| Compound | Space group | Method | Result |
|---|---|---|---|
| tetragonal Nb<sub>2</sub>Ge | I4/mcm | r²SCAN | ρ (I ∥ a) at 300 K 78 μΩ-cm; c-axis resistivity at 300 K 48 μΩ-cm |
| 3R-CaGe2 | R-3m | r²SCAN | ρ (I ∥ a) at 300 K 66 μΩ-cm; c-axis resistivity at 300 K 36 μΩ-cm |
| β-tungsten diphosphide | - | r²SCAN | ρ (I ∥ a) at 300 K 34 μΩ-cm; electrical resistivity along the b axis at 300 K 47 μΩ-cm; c-axis resistivity at 300 K 26 μΩ-cm |
| tetragonal La<sub>2</sub>MgCu<sub>2</sub> | P4/mbm | r²SCAN | ρ (I ∥ a) at 300 K 81 μΩ-cm; c-axis resistivity at 300 K 76 μΩ-cm |